Fe3(OH)Cl5 (space group P31m)
functional: r²SCAN+rVV10
unit cell volume (10 atoms): 180.2 Å³